{"compound": "SnSTe (10% Te)", "space_group": "Pnma, orthorhombic", "system": "chemically disordered alloy", "method": "HSE06", "energy gap E_g from the VBM to the CB valley at k ≈ (0, 0.49, 0.12) [eV]": 1.44}
{"compound": "AgCaAsO4", "space_group": "I-4, tetragonal", "method": "HSE06", "computed VBM–CBM gap [eV]": 3.59}
{"compound": "C9H6F3NOS", "space_group": "P2_1, monoclinic", "method": "HSE06", "computed direct band gap [eV]": 4.34, "computed E_g^SOC [eV]": 4.34}
{"compound": "MnSiF6", "space_group": "R-3", "system": "at 300 K", "method": "r2SCAN+U", "phonon frequency at 50% of cumulative κ_lat (grain size 100 nm) [cm⁻¹]": 58, "phonon frequency at 90% of cumulative κ_lat (grain size 100 nm) [cm⁻¹]": 263}
{"compound": "Mg10Si3O18H4", "space_group": "Pnn2, orthorhombic", "method": "B3LYP", "elastic stiffness constant C33 [GPa]": 279, "elastic stiffness constant C44 [GPa]": 84.8, "elastic stiffness constant C66 [GPa]": 83.6}
{"compound": "InAlP2", "space_group": "I-42d", "system": "Si on Al's site, in the growth that favours it most", "method": "r2SCAN with HSE06 band edges", "remark": "further charges may be stable", "formation energy (E_F = E_g/2) [eV]": 0.06}
{"compound": "Sn2Si3C2Ge3", "space_group": "I-4m2", "system": "Ga substituting for Si (next to 4 C), 1 in 15", "method": "BEEF-vdW", "remark": "doubtful: it includes the strain energy of another functional's geometry", "ΔE_sub [eV]": -1.07}
{"compound": "Ga12AuPd11Mg6Ca6", "space_group": "P31m, trigonal", "method": "HISS", "DOS within ~0.4 eV of E_F [states/eV per atom]": 0.339}
{"compound": "PtTeI2", "space_group": "P2_1/m, monoclinic", "system": "(001)-oriented surface", "method": "r2SCAN+rVV10", "surface energy γ [J m⁻²]": 0.17}
{"compound": "Zn2Au2LaB", "space_group": "P4/mmm, tetragonal", "method": "AM05", "DOS within ~0.2 eV of E_F [states/eV per atom]": 0.604}
{"compound": "Zn2PtSc", "space_group": "Pmmn, orthorhombic", "system": "(021)-oriented surface, PtZn termination above ScZn", "method": "r2SCAN", "direction-averaged surface stress (tensile positive) [N/m]": 1.0}
{"compound": "InTi2C", "space_group": "P6_3/mmc, hexagonal", "method": "HSE06", "frequency of the lowest Γ-point optical mode (negative values denote imaginary frequencies) [cm⁻¹]": 68.48}
{"compound": "film of B2 TiTc(110) on orthorhombic InBr(010)", "method": "r2SCAN+rVV10", "minimum interfacial distance [Å]": 2.58, "interface dipole [eV]": 1.43}
{"compound": "Ga5Sc6Sb", "space_group": "Cmmm, orthorhombic", "method": "r2SCAN", "n(Sb 5s) per atom summed over filled states": 1.5, "Sb 5s-band center vs. E_F (occupied states) [eV]": -10.30, "n(Sb 5p) per atom summed over filled states": 3.6, "Sb 5p-band center vs. E_F (occupied states) [eV]": -3.72}
{"compound": "Ba6Nb2O11", "space_group": "P1", "method": "r2SCAN", "single-crystal elastic constant C44 [GPa]": 41.0, "single-crystal elastic constant C55 [GPa]": 37.0, "single-crystal elastic constant C66 [GPa]": 33.5, "single-crystal elastic constant C14 [GPa]": 0.0, "single-crystal elastic constant C15 [GPa]": -0.9, "single-crystal elastic constant C16 [GPa]": 4.3}
{"compound": "SnGaZr2", "space_group": "P2_1/m, monoclinic", "method": "r2SCAN", "single-crystal elastic constant C46 [GPa]": 28.9}
{"compound": "film of trigonal CuScS2(11-20) on cubic InP(110)", "method": "r2SCAN+rVV10", "work of separation per unit area [J m⁻²]": 0.65, "minimum interfacial distance [Å]": 2.22, "interface dipole [eV]": 0.18}
{"compound": "In5GaP4Sb2", "space_group": "Pmm2", "method": "PET-MAD-S 1.6 (machine-learned potential)", "formation energy [eV/atom]": -0.29}
{"compound": "Sn2ZrSe6", "space_group": "R-3", "method": "vdW-DF2", "frequency of the lowest Γ-point optical mode (negative values denote imaginary frequencies) [cm⁻¹]": -39.78}
{"compound": "Sn2La4O", "space_group": "I4/mmm, tetragonal", "method": "r2SCAN", "DOS(E_F) [per eV per atom]": 0.47}
{"compound": "Ba2BiTaO6", "space_group": "C2/m", "system": "O vacancy, site 8j at 0.03 0.27 0.31", "method": "HSE06", "remark": "further charges may be stable; The perfect crystal gains by a distortion that a defect or a carrier set off in another calculation, so it is probably unstable at 0 K, and these numbers are for the undistorted form", "(2+/0) transition level above the valence band [eV]": 2.13, "(2+/0) transition level below the conduction band [eV]": 1.40}
{"compound": "TiZr2Se6", "system": "neutral Ti antisite on the Zr site in a sheet, 36-atom supercell, elemental reference states", "method": "PBEsol", "defect formation enthalpy ΔH_f [eV]": 0.67}
{"compound": "AuPd8V2", "space_group": "C2/m, monoclinic", "method": "r2SCAN", "single-crystal elastic constant C44 [GPa]": 91.2, "single-crystal elastic constant C55 [GPa]": 50.3, "single-crystal elastic constant C66 [GPa]": 89.6, "single-crystal elastic constant C15 [GPa]": -16.0, "single-crystal elastic constant C25 [GPa]": -2.5, "single-crystal elastic constant C35 [GPa]": 17.2}
{"compound": "PdAsS", "space_group": "P213", "system": "(001) surface, 8.9 Å film", "method": "r2SCAN", "DOS within ~0.2 eV of E_F [states/eV per atom]": 0.439}